InTe (R3m), at 600 K by r2SCAN+rVV10 -> cubic forces at classical thermal displacements percent of harmonic 28, four phonon percent of heat carrying phonons scattering 25, tunnelling percent of conductivity 2
MgCN₂ (R-3m, no. 166), absolute temperature 300 K by DFT (r2SCAN) -> cubic forces at classical thermal displacements percent of harmonic 15
Sm₃NiAlS₇ (P6₃, no. 173), absolute temperature 300 K by DFT (r2SCAN) -> cubic forces at classical thermal displacements percent of harmonic 17, four phonon percent of heat carrying phonons scattering 4, tunnelling percent of conductivity 11
CePtBi (F-43m, no. 216), absolute temperature 300 K by r2SCAN+rVV10 -> cubic forces at classical thermal displacements percent of harmonic 17, four phonon percent of heat carrying phonons scattering 12, tunnelling percent of conductivity 1
NiPtHfO₆ (P4₂nm, no. 102), absolute temperature 600 K by r2SCAN+U -> cubic forces at classical thermal displacements percent of harmonic 21, four phonon percent of heat carrying phonons scattering 11, tunnelling percent of conductivity 12
hexagonal TbInO₃ (P6₃cm, no. 185), absolute temperature 300 K by DFT (r2SCAN) -> cubic forces at classical thermal displacements percent of harmonic 17, four phonon percent of heat carrying phonons scattering 3, tunnelling percent of conductivity 4
AgCoPdO₄ (Imma, no. 74), absolute temperature 600 K by r2SCAN+U -> cubic forces at classical thermal displacements percent of harmonic 19, four phonon percent of heat carrying phonons scattering 11, tunnelling percent of conductivity 8
Co₅MnSe₈ (F-43m, no. 216), absolute temperature 600 K by DFT (r2SCAN) -> cubic forces at classical thermal displacements percent of harmonic 23, four phonon percent of heat carrying phonons scattering 7, tunnelling percent of conductivity 4
BaCuSi2P3 (P21/m), at 300 K by DFT (r2SCAN) -> cubic forces at classical thermal displacements percent of harmonic 19, four phonon percent of heat carrying phonons scattering 15, tunnelling percent of conductivity 5
Ti3Si (P42/n), at 600 K by DFT (r2SCAN) -> cubic forces at classical thermal displacements percent of harmonic 20, four phonon percent of heat carrying phonons scattering 7, tunnelling percent of conductivity 10
NASICON-type MnTi₄(PO₄)₆, absolute temperature 300 K by r2SCAN+U -> cubic forces at classical thermal displacements percent of harmonic 13, four phonon percent of heat carrying phonons scattering 26, tunnelling percent of conductivity 40
YCuZnP₂ (P3m1, no. 156), absolute temperature 300 K by DFT (r2SCAN) -> cubic forces at classical thermal displacements percent of harmonic 20, four phonon percent of heat carrying phonons scattering 23, tunnelling percent of conductivity 2
Ba3Ge6O12N2 (P-3), at 300 K by DFT (r2SCAN) -> cubic forces at classical thermal displacements percent of harmonic 16, four phonon percent of heat carrying phonons scattering 14, tunnelling percent of conductivity 19
Ca₂AlCrO₅ (Ima2, no. 46), absolute temperature 600 K by r2SCAN+U -> cubic forces at classical thermal displacements percent of harmonic 21, four phonon percent of heat carrying phonons scattering 20, tunnelling percent of conductivity 33
Ba₂ZnN₂ (I4/mmm, no. 139), absolute temperature 300 K by DFT (r2SCAN) -> cubic forces at classical thermal displacements percent of harmonic 21, four phonon percent of heat carrying phonons scattering 15, tunnelling percent of conductivity 7
MgP4 (P21/c), at 600 K by DFT (r2SCAN) -> cubic forces at classical thermal displacements percent of harmonic 22, four phonon percent of heat carrying phonons scattering 17, tunnelling percent of conductivity 8